Computed values

Formula, Space group, Method, Electric field gradient Vzz at Sn [×10²¹ V/m²], ηQ(Sn)
hexagonal Sn3Y5, "P63/mcm, No. 193", r²SCAN, 11.2, 0.03